crystal  symmetry  method  result
InCu₂La₂  No. 127  DFT (r2SCAN)  unit cell volume 242.7 Å³; number of formula units Z 2
D022 Pt₃Ta  -  TM  cell volume 123.3 Å³; number of formula units Z 2
Au₂InScO₆  No. 10  SevenNet-0 (machine-learned potential)  cell volume V (Z = 1) 135.6 Å³
HfTaWB2  P4/mbm  DFT (PBEsol)  conventional cell volume (20 atoms) 250.0 Å³